At the DFT (PBEsol) level, LaAg$_2$Pt$_3$ in Cmmm shows a softest optical mode frequency at q = 0 (negative if unstable) of 38.89 cm-1, a λ$_e$-ph of 0.322 and an electron MFP at 300 K of 9.459 nm.
At the MACE-MPA-0 (machine-learned potential) level, Ca$_3$GaAsO$_3$ in P6$_3$/mmc shows a softest optical mode frequency at q = 0 (negative if unstable) of -197.1 cm-1.
At the r2SCAN meta-GGA level, AuGeP in R3m shows a softest optical mode frequency at q = 0 (negative if unstable) of 86.84 cm-1.
At the DFT (PBEsol) level, CdZr$_2$N in R$\bar{3}$m shows a softest optical mode frequency at q = 0 (negative if unstable) of 88.06 cm-1, a basal-plane ρ$_e$-ph at 300 K of 26.41 micro-ohm cm, a ρ$_{ph}$(300 K) along c of 34.62 micro-ohm cm, a λ$_e$-ph of 0.409 and an electron MFP at 300 K of 5.800 nm.
According to r2SCAN meta-GGA, HfTiNi$_2$Ge$_4$ in P4mm (at 10 GPa) has a softest optical mode frequency at q = 0 (negative if unstable) of 106.8 cm-1.
According to r2SCAN meta-GGA, In$_2$GaAlSb$_4$ in I$\bar{4}$2m has a softest optical mode frequency at q = 0 (negative if unstable) of 51.05 cm-1, a κ$_l$,avg (300 K) of 14.59 W/m-K, a κ$_L$ (⊥ c, 300 K) of 15.27 W/m-K, a lattice thermal conductivity in the c direction at 300 K of 13.23 W/m-K and an average lattice thermal conductivity of the isotopically pure crystal at 300 K of 14.71 W/m-K.
At the AM05 level, Ru$_2$AlSi$_2$ in P$\bar{3}$m1 shows a softest optical mode frequency at q = 0 (negative if unstable) of 138.2 cm-1.
At the DFT (PBEsol) level, ZrSi2Ge3 in P3m1 shows a softest optical mode frequency at q = 0 (negative if unstable) of -40.19 cm-1.